| Compound | Symmetry | Theory | Remark | Result |
|---|---|---|---|---|
| orthorhombic Cd₄Pt₄La₃ | #71 | PET-OMAD-S (machine-learned potential) | - | volume of the conventional unit cell (Z = 2) 497.7 Å³; volume per atom 22.62 Å³ |
| LiMnTe2 | Pc | r²SCAN | - | volume of the conventional unit cell (Z = 2) 221.2 Å³ |
| monoclinic Rh₂Mo | #11 | r²SCAN | - | volume of the conventional unit cell (6 atoms) 85.04 Å³ |
| hexagonal In₂HgMg₃Gd₃ | #189 | r²SCAN | - | volume of the conventional unit cell 229.3 Å³; number of atoms in the cell 9 |
| tetragonal SnSrCu₂Se₄ | #121 | B3PW91 | doubtful: it relaxed to a cell whose proportions differ from the given one's by over 8% | volume of the conventional unit cell (16 atoms) 424.9 Å³ |
| tetragonal BiInNi₂ | #99 | PBE | - | volume of the conventional unit cell 74.73 Å³; number of atoms in the cell 4 |
| trigonal ordered Hg₀.₅Zn₀.₅S | #156 | Stillinger-Weber (force field) | - | volume of the conventional unit cell 89.26 Å³; number of atoms in the cell 4; volume per atom 22.31 Å³ |
| trigonal PdNa₂C₂ | #164 | PET-MAD-S 1.6+D3(BJ) (machine-learned potential) | - | volume of the conventional unit cell (5 atoms) 86.69 Å³ |
| monoclinic NbS₂Cl₂ | #12 | r2SCAN-L | - | volume of the conventional unit cell (20 atoms) 455.2 Å³ |
| monoclinic NaCs₂AsO₄ | #11 | r²SCAN | - | volume of the conventional unit cell (16 atoms) 308.6 Å³ |
| orthorhombic NbScSi₂ | #31 | PBE | - | volume of the conventional unit cell (Z = 2) 132.5 Å³; volume per atom 16.57 Å³ |
| orthorhombic RuLa | #63 | r²SCAN | - | volume of the conventional unit cell (8 atoms) 207.9 Å³ |
| ZrPdNi2Si4 | Pm | PBEsol | - | volume of the conventional unit cell (Z = 2) 224.2 Å³ |
| Hf2Ti2In | Immm | HSE06 | - | volume of the conventional unit cell (Z = 2) 201.8 Å³; volume per atom 20.18 Å³ |
| SiF4 | Fdd2 | r2SCAN+D3(BJ) | - | volume of the conventional unit cell 581.4 Å³; number of formula units Z 8 |
| monoclinic Nb₄TaTe₂S₂ | #8 | r²SCAN | - | volume of the conventional unit cell 344.3 Å³; number of atoms in the cell 18 |
| monoclinic ordered KTa₀.₅Nb₀.₅O₃ | #5 | SevenNet-l3i5 (machine-learned potential) | - | volume of the conventional unit cell (20 atoms) 329.2 Å³ |
| orthorhombic LiB₂H₇ | #43 | PBE | - | volume of the conventional unit cell 988.8 Å³; number of atoms in the cell 80; volume per atom 12.36 Å³ |
| Sc2GaN3 | P-3m1 | PBEsol | - | volume of the conventional unit cell 63.32 Å³; number of formula units Z 1 |
| gamma-tricalcium phosphate | - | r²SCAN | - | volume of the conventional unit cell (hexagonal axes) 444.2 Å³; number of formula units Z 3 |
| trigonal Y₂S₂Te | #164 | HSE06 | - | volume of the conventional unit cell 131.8 Å³; number of formula units Z 1; volume per atom 26.36 Å³ |
| monoclinic MoHfI₂Br₅ | #7 | r2SCAN+U+rVV10 | - | volume of the conventional unit cell (Z = 2) 657.5 Å³ |
| monoclinic ScB₂N₃ | #8 | PBE | - | volume of the conventional unit cell (Z = 4) 251.1 Å³ |
| monoclinic Ni₂TaTiSi₄ | #10 | PBE | - | volume of the conventional unit cell 110.0 Å³; number of atoms in the cell 8; volume per atom 13.75 Å³ |